Simulation summary

r2SCAN+rVV10 with HSE06 band edges run on δ-germanium(IV) sulfide, chromium-on-germanium substitution (Cr_Ge), in the growth that favours it most (remark: further charges may be stable) finished: defect formation energy at the valence band maximum (q = +1) = 0.84 eV, defect formation energy at the valence band maximum (q = 0) = 1.42 eV, defect formation energy at the valence band maximum (q = -1) = 3.46 eV, defect formation energy at the valence band maximum (q = -2) = 6.78 eV
r2SCAN+rVV10 with HSE06 band edges run on Ca₈AsP₃I₄ (R3̄m), oxygen-on-iodine substitution (O_I), site 9d at 0.5 0 0.5, in the growth that favours it most (remark: further charges may be stable) finished: defect formation energy at the valence band maximum (q = 0) = 2.98 eV, defect formation energy at the valence band maximum (q = -1) = 3.59 eV